Formula; Space group; Case; Method; Result
AgNb2PS10; C2/c; (100) surface, ending in S over 2 S; r2SCAN+rVV10; theoretical band gap energy at the crystal face 1.55 eV
TlNa₃O₂; No. 62; conduction electrons; r2SCAN+SOC; "maximum PF/τ at room temperature 7.9 ×10¹⁰ W/(m K² s); maximum PF/τ at 600 K 17 ×10¹⁰ W/(m K² s); maximum PF/τ at 900 K 25 ×10¹⁰ W/(m K² s)"
LaRh2Si2; I4/mmm; Rh and Si on each other's sites, charge: 0; r²SCAN; antisite pair formation energy (nearby sites) 2.50 eV
YSm₃S₄; No. 221; -; r²SCAN; "ρ_calc 6.20 g/cm^3; energy above the lowest-energy combination of other phases 13 meV atom⁻¹; electronic DOS g(E_F) 0.46 per eV per atom"